Calculated properties

Formula; Space group; Case; Method; Remark; Result; lab value
orthorhombic IrPd2; Cmcm, #63; -; r²SCAN; -; "density 15.36 g/cm³; energy above competing phases 146 meV/atom; cohesive energy 4.96 eV/atom; states at Fermi level 1.26 per eV per atom"; -
La2Rh4AlGe3; P-4m2; -; r²SCAN; -; "unscreened plasma energy of free electrons 3.79 eV; least unscreened plasma energy over polarisations 2.51 eV; lowest plasmon 14.75 eV; sunlight absorbed by an opaque piece 43 %; daylight through a 10 nm film 30 %; width of hyperbolic range 0.00 eV"; -
NbFeNiRh; Pmmm; -; r²SCAN; -; "field gradient Vzz (Nb) -0.68 ×10²¹ V/m²; field gradient's asymmetry (Nb) 0.33; quadrupole coupling size (Nb) 5.26 MHz; highest NQR line (Nb) 0.869 MHz; field gradient Vzz (Fe) 2.88 ×10²¹ V/m²; field gradient's asymmetry (Fe) 0.97"; -
tetragonal LaTaNbRu2; I-4m2, #119; -; r²SCAN; -; "states at Fermi level with spin-orbit coupling 0.73 per eV per atom; cohesive energy with spin-orbit coupling 6.25 eV/atom"; -
monoclinic Ag2Te2Se; C2/m, #12; shear strain of +1.2% between the [100] and [010] directions; r²SCAN; -; calculated band gap 0.0 eV; -
triclinic CuC2NH2Br; P-1, #2; atomically thin sheet, number of layers: 1; r2SCAN+D3(BJ); -; cleavage energy 0.3 J/m²; -
melilite-type Ho2Be2SiO7; -; holes; r2SCAN + spin-orbit coupling; The holes are so heavy that they may hop rather than move in bands, which the calculation assumes; "Seebeck coefficient at 900 K (doping 1e+18 per cm³) 886 μV/K; Seebeck coefficient at 900 K (doping 1e+19 per cm³) 688 μV/K; Seebeck coefficient at 900 K (doping 1e+20 per cm³) 489 μV/K; Seebeck coefficient at 900 K (doping 1e+21 per cm³) 292 μV/K"; -
monoclinic CrCl2; P2_1/c, #14; -; r2SCAN+U; -; "energy above hull 0.0 meV/atom; density 2.90 g/cm³"; CrCl2 (Pnnm): density 2.88 g/cm³ (298 K)
Ba2AuZrTe5; Cmc21; -; r2SCAN+rVV10; -; "field gradient Vzz (Zr) -4.35 ×10²¹ V/m²; field gradient's asymmetry (Zr) 0.17; quadrupole coupling size (Zr) 18.5 MHz; highest NQR line (Zr) 5.52 MHz"; -
ZrPd14Au; P4/mmm; neutral Pd vacancy (site 2 of 5), 32-atom cell, from the pure elements; HSE; doubtful: it includes the strain energy of another functional's geometry; defect formation energy 1.1 eV; -
orthorhombic Co3Zn2B2; Cmmm, #65; ferromagnetic (100) planes stacked antiferromagnetically; HISS; doubtful: the cell isn't fully relaxed; calculated band gap 0.0 eV; -
Ag3SnCl7; Cm; -; r2SCAN+rVV10 shifted to the HSE06 gap; -; "refractive index at long wavelengths 2.00; electronic permittivity 3.99; refractive index at 589 nm 2.09; birefringence at long wavelengths 0.047; birefringence at 589 nm 0.067; onset of direct absorption at 1 per μm 2.51 eV"; -
body-centered cubic W(110)/MgB2(10-11) interface; -; -; r2SCAN+rVV10; -; "work of separation 4.43 J/m²; shortest distance across 2.25 Å; contact potential 1.43 eV"; -
tetragonal CaMg6NiO8; P4/mmm, #123; -; r2SCAN+U; -; "electrons per atom (filled shells, Ni 3d) 8.2; band centre from the valence band top (filled shells, Ni 3d) -2.51 eV; electrons per atom (filled shells, O 2p) 5.5; band centre from the valence band top (filled shells, O 2p) -2.46 eV"; -
cubic TiCoCuSn; F-43m, #216; -; vdW-DF2; -; energy of formation -0.1 eV per atom; -
Ba2In(OH)7; C2/c; -; r²SCAN; -; "mean Bader basin volume (Ba) 24.7 Å³; mean Bader basin volume (In) 11.9 Å³; mean Bader basin volume (O) 17.0 Å³; mean Bader basin volume (H) 2.4 Å³"; -
InGaP2(001)/Na interface; -; -; r2SCAN with HSE06 band edges; "this method failed a lab check: a barrier's change between two contacts on one III–V crystal; this method failed a lab check: a barrier's change between two nitrides or other such compounds on Si or Ge"; "electron barrier 0.64 eV; hole barrier 1.09 eV"; -
tetragonal Ca4ScAg5; P4/mmm, #123; -; r²SCAN; -; states at the Fermi level 0.79 per eV per atom; -
NiSO4; Cmcm; (111) surface; r2SCAN+U; -; surface energy 0.7 J/m²; -
tetragonal Ca2ZnO2ClBr; I4mm, #107; keeping the Sr2ZnO2ClBr lattice; vdW-DF-C09; -; calculated band gap 2.0 eV; -
tetragonal CuPdOSe; P4/nmm, #129; -; r²SCAN; -; resistivity times mean free path along worst axis 20.1 ×10⁻¹⁶ Ω m²; -
orthorhombic ScNiRu(011) slab; Imma, #74; top layer Sc, then Ru and, on the other side, top layer Ni2Ru, then Sc; r²SCAN; -; "mean surface energy 2.31 J/m²; mean tensile surface stress averaged over directions 1.9 N/m"; -
rhombohedral Y8CAs4S3; R-3m, #166; -; r²SCAN; -; "plasma frequency 3.68 eV; rms Fermi velocity 7.61 ×10⁵ m/s; resistivity times mean free path 27.8 ×10⁻¹⁶ Ω m²; lowest plasma frequency 3.67 eV; highest plasma frequency 3.72 eV; resistivity times mean free path along best axis 27.6 ×10⁻¹⁶ Ω m²"; -
baddeleyite (ZrO2); -; Sc_Zr-Cl_O pair; PBE0; the host may rearrange around Cl_O(+3); binding energy (positive if they attract) (Cl_O(+3) + Sc_Zr(-1) → Cl_O–Sc_Zr(+2)) 1.37 eV; -
rhombohedral Rb2Ag2MgCl6; R-3m, #166; -; r2SCAN+rVV10 shifted to the HSE06 gap; -; "onset of direct absorption at 1 per μm 4.14 eV; calculated onset above band gap 0.07 eV; onset of direct absorption at 10 per μm 5.38 eV; direct absorption at 589 nm 0.00 per μm; efficiency of an ideal solar cell 0.5 μm thick by direct absorption 0.0 %"; -
tetragonal spinel LiZnNbO4; -; -; r²SCAN; -; "bulk over shear modulus 2.38; longitudinal sound speed 6.28 km/s; transverse sound speed 3.26 km/s; mean sound speed 3.65 km/s; Debye temperature 488 K; minimum lattice thermal conductivity 1.4 W/(m K)"; -
a-(La2O3)0.452(SiO2)0.387(Al2O3)0.161; -; -; HSE; a learned potential made the glass; calculated gap with tail states 5.447 eV; -
orthorhombic CsLi2Cl3; Pbcn, #60; holes; HSE06 + spin-orbit coupling; -; "Seebeck coefficient at 900 K (doping 1e+18 per cm³) 835 μV/K; Seebeck coefficient at 900 K (doping 1e+19 per cm³) 637 μV/K; Seebeck coefficient at 900 K (doping 1e+20 per cm³) 439 μV/K; Seebeck coefficient at 900 K (doping 1e+21 per cm³) 246 μV/K"; -
Ga5AlP6; C222; -; PET-OMat-S (machine-learned potential); -; energy of formation -0.5 eV per atom; -
Cd2B2O5; P-1; Mn on Cd's site, site 2i at 0.25 0.78 0.63; r2SCAN with HSE06 band edges; -; zero phonon line (hole capture at charge 0) 2.29 eV; -
cubic CsK2As; Fm-3m, #225; -; HSE; -; calculated band gap 1.7 eV; -
hexagonal CuCNS; P6_3mc, #186; -3% uniaxial strain parallel to [11-20]; r²SCAN; -; "hole mass (harmonic mean over directions) 0.844 m_e; energy relative to the unstrained cell 1.903 meV/atom; uniaxial stress, positive in tension -1.137 GPa"; -